## Lu4CS2 in No. 65
HSE03 results
density of states N(E) averaged over approximately EF ± 0.2 eV: 0.343 states/eV per atom

## TiHfBS in No. 186
HSEsol+SOC results
density of states N(E) averaged over approximately EF ± 0.2 eV: 0.352 states/eV per atom

## Cu4NiTa in No. 216, with the lattice vectors of TaPtCu4
LDA results
density of states N(E) averaged over approximately EF ± 0.2 eV: 0.642 states/eV per atom

## Os3Mo in No. 59, with the lattice vectors of CrOs3
HSE12s+SOC results
density of states N(E) averaged over approximately EF ± 0.2 eV: 0.625 states/eV per atom